formula, space group, functional, result
chalcopyrite BeSnAs2, -, "PBEsol, with HSE06's band energies", product of the electron mobility and the 3/2 power of the relative DOS effective mass 190 cm²/(V s); μ_e along c 82 cm²/(V s)
Mn5ON4, Immm, DFT-r2SCAN, avg. Bader charge (Mn) 1.53 e; avg. Bader charge (O) -1.37 e; avg. Bader charge (N) -1.56 e
Rb2K3NaF6, C2/m, DFT-r2SCAN, E_hull 39 meV per atom; cohesion energy 3.74 eV atom⁻¹; calculated density 3.11 g/cm^3
La2AgSe, Cmcm, DFT-r2SCAN, net spin moment 0.00 μB/atom